Simulation summary

Within r2SCAN, magnesium mercury sulfide (MgHg5S6) in R32 is found to have a volume of the unit cell (hexagonal axes) of 914.5 Å³ and a number of atoms in the cell of 36.
Within PET-OMat-S (machine-learned potential), Sc4InAl3N8 in C2/m is found to have a cell volume V of 338.9 Å³ and a number of formula units Z of 2.
intermetallic MoNbAl2 in P4/mmm was studied in r2SCAN, where its conventional cell volume (4 atoms) equals 63.62 Å³.
Within r2SCAN+rVV10, praseodymium copper silicide (Pr3CuSi3) in Imm2 is found to have a volume of the conventional unit cell of 320.5 Å³, a number of formula units Z of 2 and a volume per atom of 22.89 Å³.